compound; symmetry; method; result
RhNaCs2Cl6; P-3m1; PET-OMAD-S (machine-learned potential); "unit cell volume 295.1 Å³; number of formula units Z 1; volume per atom 29.51 Å³"
Ga4Se3Te3; C2/m; rev-vdW-DF2; unit cell volume (20 atoms) 488.3 Å³
GaAlSc; Cmcm; r2SCAN-L; volume of the conventional unit cell (Z = 4) 215.5 Å³
SnGeSe4; C2/c; MACE-MPA-0+D3(BJ) (machine-learned potential); "cell volume V 567.5 Å³; number of formula units Z 4; volume per atom 23.65 Å³"
KRbAu2; Fm-3m; PET-MAD-S 1.6 (machine-learned potential); "unit cell volume (16 atoms) 508.1 Å³; volume per atom 31.76 Å³"
AuVO2; R-3m; PET-OMAD-S (machine-learned potential); cell volume V (hexagonal axes, Z = 3) 158.2 Å³
Cu3Te2O6I2; C2/m; r2SCAN+rVV10; cell volume V (26 atoms) 494.5 Å³
MgLiBr3; C2/m; r2SCAN+rVV10; unit-cell volume (20 atoms) 484.0 Å³
V3P; Pm-3n; LDA; "volume of the conventional unit cell 93.17 Å³; number of atoms in the cell 8"
TiAg3F7; Cm; r2SCAN; "volume of the conventional unit cell (Z = 2) 297.5 Å³; volume per atom 13.52 Å³"
Mg2Hg2S3Se; Cmm2; GAM; "unit cell volume 423.2 Å³; number of formula units Z 2; volume per atom 26.45 Å³"
CmSb12As11Te36; Cm; r2SCAN+rVV10; "volume of the unit cell 3790 Å³; number of atoms in the cell 120"
CuNiEu2As2; Pc; r2SCAN; "unit-cell volume (Z = 2) 244.8 Å³; volume per atom 20.40 Å³"
Zn4Te3Se; P-43m; PET-MAD-S 1.6 (machine-learned potential); "conventional cell volume 216.1 Å³; number of atoms in the cell 8"
Sn2Cu2YCa; P-3m1; r2SCAN; "volume of the conventional unit cell 134.9 Å³; number of formula units Z 1; volume per atom 22.49 Å³"
Mg2BaSb2; P4/nmm; PET-OMat-S (machine-learned potential); "unit cell volume (Z = 2) 307.9 Å³; volume per atom 30.79 Å³"
Al4V4NbTa3; Pmm2; PBEsol; "volume of the conventional unit cell 181.8 Å³; number of formula units Z 1"
half-Heusler SnAuMg; -; r2SCAN; volume of the conventional unit cell (Z = 4) 267.0 Å³
Nb3TaN4; Pmm2; r2SCAN; conventional cell volume (8 atoms) 86.80 Å³
VWNb2S8; P3m1; PBE+D3(BJ); "volume of the conventional unit cell 214.5 Å³; number of atoms in the cell 12"
Hf3NbAl2; P-3m1; PBEsol; "unit cell volume 111.8 Å³; number of atoms in the cell 6; volume per atom 18.64 Å³"
Ir2HfTh; P21/m; r2SCAN; unit cell volume (Z = 2) 165.1 Å³
CuFeO3; P63/mmc; r2SCAN+U; "conventional cell volume 103.7 Å³; number of formula units Z 2; volume per atom 10.37 Å³"
AlB2-type ScB2; P6/mmm; r2SCAN; "unit cell volume 30.15 Å³; number of atoms in the cell 3; volume per atom 10.05 Å³"